Computed values

F8In2Mn in C2/m, No. 12 was studied in r2SCAN+U, where its rms displacement along one axis at 0 K (Mn) equals 0.045 Å, its rms displacement along one axis at 0 K (In) equals 0.035 Å and its rms displacement along one axis at 0 K (F) equals 0.067 Å.
Ba2O18Ru7 in P-1, No. 2 was studied in r2SCAN, where its rms displacement along one axis at 0 K (Ba) equals 0.038 Å, its rms displacement along one axis at 0 K (Ru) equals 0.030 Å and its rms displacement along one axis at 0 K (O) equals 0.054 Å.
NaCl-type calcium telluride was studied in r2SCAN+rVV10, where its rms displacement along one axis at 0 K (Ca) equals 0.055 Å and its rms displacement along one axis at 0 K (Te) equals 0.040 Å.
Within r2SCAN+rVV10, AsKZn in P6_3/mmc, No. 194 is found to have a rms displacement along one axis at 0 K (K) of 0.063 Å, a rms displacement along one axis at 0 K (Zn) of 0.047 Å and a rms displacement along one axis at 0 K (As) of 0.047 Å.
inverse spinel nickel gallate in Imma, No. 74 was studied in r2SCAN+U, where its rms displacement along one axis at 0 K (Ni) equals 0.037 Å, its rms displacement along one axis at 0 K (Ga) equals 0.035 Å and its rms displacement along one axis at 0 K (O) equals 0.050 Å.
Sr3Ir4Sn4 in I-43m was studied in r2SCAN, where its rms displacement along one axis at 0 K (Sr) equals 0.048 Å, its rms displacement along one axis at 0 K (Ir) equals 0.030 Å and its rms displacement along one axis at 0 K (Sn) equals 0.036 Å.
Within r2SCAN+U, Sr6FeIr2O12 in C2/m is found to have a rms displacement along one axis at 0 K (Sr) of 0.040 Å, a rms displacement along one axis at 0 K (Fe) of 0.038 Å, a rms displacement along one axis at 0 K (Ir) of 0.025 Å and a rms displacement along one axis at 0 K (O) of 0.061 Å.
Within r2SCAN+rVV10, BaCaCdSb2 in Cmc2_1, No. 36 is found to have a rms displacement along one axis at 0 K (Ba) of 0.042 Å, a rms displacement along one axis at 0 K (Ca) of 0.054 Å, a rms displacement along one axis at 0 K (Cd) of 0.044 Å and a rms displacement along one axis at 0 K (Sb) of 0.040 Å.
anti-Ruddlesden–Popper As2Ca4O in I4/mmm, No. 139 was studied in r2SCAN, where its rms displacement along one axis at 0 K (Ca) equals 0.054 Å, its rms displacement along one axis at 0 K (As) equals 0.044 Å and its rms displacement along one axis at 0 K (O) equals 0.066 Å.
Ca4N2S in Cmcm, No. 63 was studied in r2SCAN, where its rms displacement along one axis at 0 K (Ca) equals 0.049 Å, its rms displacement along one axis at 0 K (N) equals 0.063 Å and its rms displacement along one axis at 0 K (S) equals 0.054 Å.
Within r2SCAN+rVV10, CsLuS2 in P63/mmc is found to have a rms displacement along one axis at 0 K (Cs) of 0.044 Å, a rms displacement along one axis at 0 K (Lu) of 0.034 Å and a rms displacement along one axis at 0 K (S) of 0.051 Å.